DFT results

We ran r2SCAN on BaSrZnWO6 (F-43m, No. 216) and found that its energy above hull is 13 meV/atom, its cohesive energy is 5.73 eV/atom, its density is 7.29 g/cm³ and its formation energy with spin-orbit coupling is -2.689 eV/atom. We ran HSE06 on NbV3C4 (Pm-3m, No. 221) and found that its Poisson's ratio (Hill average) is 0.201, its longitudinal speed of sound in a polycrystal is 10.14 km/s, its transverse speed of sound in a polycrystal is 6.204 km/s and its elastic Debye temperature is 967.3 K. We ran r2SCAN on CaVO2H (P4/mmm) (remark: not the ground state; doubtful) and found that its volume is 10.2 Å³/atom. We ran optB88-vdW on Ta6Mn4CoPd (I4/mmm, No. 139) and found that its density of states within about 0.4 eV of the Fermi level is 0.767 states/eV per atom, its spin polarisation near the Fermi level is 3.05 % and its largest spin moment on one atom is 1.204 μB. We ran HSE06 on potassium hydrosulfide (Cmcm, No. 63) and found that its computed smallest direct gap is 4.280 eV. We ran r2SCAN on Sr3Ta2O8 (R-3m, No. 166) (remark: has imaginary modes) and found that its electronic permittivity is 3.33, its refractive index is 1.83, its birefringence is 0.033, its reflectance below the gap is 0.085, its electronic polarisability is 21.4 Å³ per formula unit and its highest polar longitudinal frequency is 916 cm-1. We ran r2SCAN+rVV10 on K3Tl3CaI8 (R-3m) and found that its nearest neighbours (Ca–I) is 3.16 Å, its nearest neighbours (K–I) is 3.46 Å and its nearest neighbours (Tl–I) is 3.48 Å. When Nb3Ru5Ni4 (Pmmm, No. 47) is calculated with HISS, the computed band gap is 0.00 eV. When BaSr3Au (Pm-3m, No. 221) is calculated with r2SCAN, the interband ε2 (3 eV) is 4.4 and the interband ε2 (5 eV) is 1.9. When ordered Cd0.4Zn0.6Te (I-4m2, No. 119) (+1.2% shear, axes [100] and [001]) is calculated with MACE-MPA-0 (machine-learned potential) (remark: without LO-TO splitting), the highest zone-center phonon is 178 cm-1. When Cu3Mg2SbO6 (R-3c, No. 167) is calculated with r2SCAN, the electron Frohlich coupling is 0.860, the electron polaron binding is 64 meV, the electron polaron mass is 0.78 m_e and the mean longitudinal polar phonon is 74 meV. We ran r2SCAN+rVV10 on plutonium tetrachloride (P2/c, No. 13) and found that its energy above hull is 79 meV/atom, its cohesive energy is 3.86 eV/atom, its density is 4.29 g/cm³ and its formation energy with spin-orbit coupling is -2.100 eV/atom. We ran r2SCAN on a CuMgO2(221) slab (Cmme, No. 67) (terminated by half a plane of O over half a plane of Cu, half a plane of O and Mg2O2, from the bulk band edges) and found that its surface electron affinity is 4.37 eV. We ran r2SCAN+U+rVV10 on Cs2CuMnCl6 (P4/nmm, No. 129) (T/K = 300) and found that its frequency below which heat is carried in 100 nm grains (50%) is 44 cm-1 and its frequency below which heat is carried in 100 nm grains (90%) is 111 cm-1. We ran PBEsol on Cs2LiLuCl6 (Fm-3m) (remark: without LO-TO splitting) and found that its highest zone-center phonon is 283 cm-1. When Na3AlAs2 (Ibam, No. 72) is calculated with r2SCAN, the electronic permittivity is 6.42, the ionic permittivity is 8.70, the refractive index is 2.53, the birefringence is 0.247, the reflectance below the gap is 0.188 and the electronic polarisability is 22.2 Å³ per formula unit. We ran r2SCAN+rVV10 with HSE06 band edges on interstitial H in HfS3 (P21/m) and found that its transition level above valence band (+1/-1) is 1.03 eV and its transition level below conduction band (+1/-1) is 0.94 eV. When an Er substitutional on Sr (Er_{Sr}) in orthorhombic distrontium silicide (4c lattice site at (0.15, 0.25, 0.58) in reduced coordinates) is calculated with r2SCAN with HSE06 band edges (remark: further charges may be stable; 4f levels left out), the transition level above valence band (+1/0) is 0.81 eV and the transition level below conduction band (+1/0) is 0.01 eV. When CuAu8In2 (C2/m, No. 12) is calculated with r2SCAN, the quadrupole coupling size (In) is 73.6 MHz and the highest NQR line (In) is 11.5 MHz. When a F interstitial (F_{i}) in Mg2(BO3)F (Pnma, No. 62) (growth conditions giving the lowest defect formation energy) is calculated with r2SCAN with HSE06 band edges (remark: further charges may be stable), the formation energy with Fermi level in mid gap is 2.06 eV. We ran HSE06 on BaPtI6 (R-3, No. 148) and found that its computed band gap is 1.69 eV. We ran PBEsol on AuRhO2 (P63/mmc, No. 194) and found that its lowest optical phonon at the zone centre (negative if imaginary) is 46.45 cm⁻¹. We ran r2SCAN on Y3Pd4 (R-3, No. 148) and found that its resistivity at 300 K is 34.0 μΩ cm. We ran r2SCAN on Ba12Au6Sb (Im-3, No. 204) and found that its computed band gap with spin-orbit coupling is 0.00 eV.